r2SCAN run on Al9Si2O16(BO3) [Cm] (remark: signs depend on the cell's orientation) finished: ions' part of the Pockels coefficient (r11) = -0.38 pm/V, ions' part of the Pockels coefficient (r33) = -0.29 pm/V, ions' part of the Pockels coefficient (r31) = -0.20 pm/V, ions' part of the Pockels coefficient (r62) = -0.12 pm/V, ions' part of the Pockels coefficient (r42) = -0.10 pm/V, ions' part of the Pockels coefficient (r13) = -0.16 pm/V
r2SCAN run on BiGeSbO6 [P312] (remark: signs depend on the cell's orientation) finished: ions' part of the Pockels coefficient (r22) = 0.43 pm/V, ions' part of the Pockels coefficient (r41) = -0.11 pm/V
r2SCAN run on Cs3Ta(O2)4 [I-42m] (remark: signs depend on the cell's orientation) finished: ions' part of the Pockels coefficient (r63) = 0.99 pm/V, ions' part of the Pockels coefficient (r41) = 0.04 pm/V